r²SCAN+rVV10 run on non-crystalline Ge35Sb21S31Te13 (remark: a learned potential made the glass; this method failed its lab check; its conductivities tend to be low) finished: AF thermal conductivity at 100 K = 0.159 W m-1 K-1, AF thermal conductivity at 150 K = 0.169 W m-1 K-1, AF thermal conductivity at 200 K = 0.174 W m-1 K-1, AF thermal conductivity at 250 K = 0.176 W m-1 K-1, AF thermal conductivity at 400 K = 0.179 W m-1 K-1, AF thermal conductivity at 500 K = 0.179 W m-1 K-1
DFT (r2SCAN) run on Cs5Ac2F12 (space group C2/m) finished: Drude plasma energy ħΩ_p = 0.26 eV, RMS Fermi velocity = 0.29 ×10⁵ m/s, ρλ = 229 ×10⁻¹⁶ Ω m², lowest plasma frequency ω_p = 0.20 eV, highest plasma frequency ω_p in any direction = 0.33 eV, electrical resistivity times electron mean free path (ρ·λ) for transport along the best axis = 152 ×10⁻¹⁶ Ω m²
DFT (r2SCAN) run on Sr2YSnO6 (space group P21/c, No. 14) finished: main component V_zz of the EFG tensor at Sn = 1.29 ×10²¹ V/m², electric field gradient asymmetry η at the tin nucleus = 0.41
r²SCAN with HSE06 band edges run on CaPt3O6 (space group Cmmm, No. 65), substitutional N on the O site (NO), 8p site at (0.21, 0.37, 0), at the chemical potential limit giving the lowest defect formation energy (remark: further charges may be stable) finished: defect formation energy at the valence band maximum (q = 0) = 2.22 eV, defect formation energy at the valence band maximum (q = -1) = 2.82 eV
DFT (r2SCAN) run on CuCoPtS4 (space group Imma, No. 74), temp. 300 K finished: phonon thermal conductivity along the a axis = 20 W m-1 K-1, κ_ph ∥ b = 23 W m-1 K-1, κ_lat (c axis) = 19 W m-1 K-1
DFT (r2SCAN) run on Ca2NbN3 (space group C2/c, No. 15) finished: bulk-to-shear modulus ratio = 2.31, longitudinal sound velocity = 7.11 km s⁻¹, transverse acoustic velocity = 3.72 km s⁻¹, mean sound speed = 4.17 km s⁻¹, Debye temp. = 499 K, minimum lattice thermal conductivity κ_min = 1.3 W m-1 K-1
N12 run on Zn7Se2Te5 (space group R3m, No. 160) finished: electron band mass = 0.10 m_e
HSE06 + SOC run on MgB4 (space group Pnma, No. 62), CB electrons finished: maximum PF/τ at 300 K = 20 ×10¹⁰ W/(m K² s), maximum PF/τ at 600 K = 47 ×10¹⁰ W/(m K² s), maximum PF/τ at 900 K = 71 ×10¹⁰ W/(m K² s)
DFT (r2SCAN) run on K2Sn2O3 (space group I213) finished: formation energy from the elements = -1.59 eV/atom
r²SCAN with HSE06 band edges run on CaAl2O4 (space group P21/m, No. 11), substitutional Li on the Ca site (LiCa) (remark: further charges may be stable) finished: zero-phonon energy for electron capture at a centre of charge 0 = 5.55 eV, relaxation energy E_rel (electron capture, initial charge 0) = 1.27 eV, average phonon energy for electron capture in charge state 0 = 72 meV, lower bound on the Huang–Rhys factor S for electron capture in charge state 0 = 17.5, configuration-coordinate crossing-point barrier for electron capture by the 0 charge state = 3.62 eV, luminescence band maximum for radiative capture of an electron by the defect with charge 0 = 4.28 eV
DFT (r2SCAN) run on Ag(BF4)F (space group P4/n, No. 85) finished: bulk-to-shear modulus ratio = 2.73, longitudinal sound velocity = 3.65 km s⁻¹, transverse acoustic velocity = 1.81 km s⁻¹, mean sound speed = 2.03 km s⁻¹, Debye temp. = 260 K, minimum lattice thermal conductivity κ_min = 0.75 W m-1 K-1
r²SCAN+rVV10 run on K2CuVSe4 (space group Fddd) finished: average Bader volume of K = 21.7 Å^3, average Bader volume of Cu = 14.6 Å^3, average Bader volume of V = 10.6 Å^3, average Bader volume of Se = 36.3 Å^3
DFT (r2SCAN) run on Ba2Cu2RhF12 (space group P-1, No. 2) finished: bulk-to-shear modulus ratio = 2.46, longitudinal sound velocity = 4.30 km s⁻¹, transverse acoustic velocity = 2.21 km s⁻¹, mean sound speed = 2.47 km s⁻¹, Debye temp. = 310 K, minimum lattice thermal conductivity κ_min = 0.86 W m-1 K-1
r²SCAN+rVV10 run on In2TeS5 (space group Cm, No. 8) finished: magnetic moment = 0.00 Bohr magnetons per atom
DFT (r2SCAN) run on ScCoRuP2 (space group I-4m2, No. 119) finished: volume = 13.6 A^3/atom
HSEsol run on perovskite TmGaO3 finished: formation energy from the elements = -3.00 eV/atom
DFT (r2SCAN) run on Nb5Ru (space group Cmmm, No. 65), shear strain of +1.5% between the [001] and [100] directions finished: mean density of states in a window of roughly ±0.2 eV centred on E_F = 0.740 states/eV per atom, strain energy per atom = 0.593 meV/atom, shearing stress = 0.659 GPa
DFT (r2SCAN) run on Ca3MgAl3Ge2 (space group P-62m, No. 189) finished: main component V_zz of the EFG tensor at Ca = 1.31 ×10²¹ V/m², electric field gradient asymmetry η at the calcium nucleus = 0.04, size of the Ca NMR quadrupolar coupling C_Q = 1.30 MHz, frequency of the uppermost Ca NQR line = 0.278 MHz, main component V_zz of the EFG tensor at Mg = -0.49 ×10²¹ V/m², electric field gradient asymmetry η at the magnesium nucleus = 0.00
DFT (r2SCAN) run on LiV2N3 (space group Cmcm, No. 63) finished: formation energy from the elements = -1.13 eV/atom
r²SCAN+DMFT at 600 K with a fixed double counting, paramagnetic run on LiFe4N4 (space group I4/m), double counting: fixed, bands: r2scan, kelvin: 600 finished: DMFT-calculated electronic gap of the paramagnet = 0.0 eV, maximum persistent local moment μ_loc (one Cartesian component, paramagnetic DMFT) = 0.99 μB, largest unscreened (instantaneous) local moment along one axis within DMFT = 2.15 μB
DFT (r2SCAN) run on Zr3Ni8Cu (space group R3m) (remark: metallic, and in good metals electrons carry most of the heat) finished: bulk-to-shear modulus ratio = 2.23, longitudinal sound velocity = 5.89 km s⁻¹, transverse acoustic velocity = 3.12 km s⁻¹, mean sound speed = 3.48 km s⁻¹, Debye temp. = 440 K, minimum lattice thermal conductivity κ_min = 1.2 W m-1 K-1
DFT (r2SCAN) run on MgIrIn (space group P42/mmc, No. 131) finished: calculated band gap = 0.00 eV
PET-MAD-S 1.6 (machine-learned potential) run on V2AlC MAX phase, uniaxial strain ∥ [1-100]: +3% finished: volume = 12.1 A^3/atom
hybrid DFT (HSE06) run on Zr2N2Te (space group Immm), +2% biaxial strain in the (001) plane finished: optical absorption threshold at 10 per micron = 3.120 eV, reflectivity at 589 nm = 25.92 %, real refractive index (589 nm) = 3.072, 589 nm extinction coefficient = 0.067, real refractive index (193 nm) = 1.919, 193 nm extinction coefficient = 1.635
DFT (r2SCAN) run on Mg3Rh2IrIn3 (space group P-62m) finished: interband contribution to ε_2 at 0.5 eV = 65, interband contribution to ε_2 at 0.75 eV = 30, interband contribution to ε_2 at 1 eV = 28, interband contribution to ε_2 at 1.25 eV = 21, interband contribution to ε_2 at 1.5 eV = 13, interband contribution to ε_2 at 2 eV = 13
DFT (r2SCAN) run on Ca2Rh3CuGe4 (space group P-4m2) finished: interband contribution to ε_2 at 3 eV = 6.5, interband contribution to ε_2 at 5 eV = 6.5
DFT-PBEsol run on CaTi2O5 (space group Pmmn, No. 59) finished: magnetic moment = 0.00 Bohr magnetons per atom
DFT (LDA) run on MnNb2Rh3 (space group P4/mmm) (remark: not the ground state) finished: magnetic moment = 0.68 Bohr magnetons per atom
DFT (r2SCAN) run on Eu2Sn (space group P63/mmc, No. 194) finished: formation energy from the elements = -0.74 eV/atom
r²SCAN shifted to the HSE06 gap run on CsAu (space group Cmcm, No. 63) finished: calculated offset of the absorption onset above the band gap = 0.15 eV, direct absorption onset at α = 10 μm⁻¹ = 1.50 eV, η_max of an ideal 0.5 μm thick solar cell (direct transitions only) = 7.1 %
hybrid DFT (HSE06) run on GeSe0.875Te0.125 (space group Pnma), random alloy finished: calculated band gap = 1.25 eV
DFT (r2SCAN) run on NiRh5Pt4 (space group P4/mmm, No. 123) finished: N(E_F) = 1.35 per eV per atom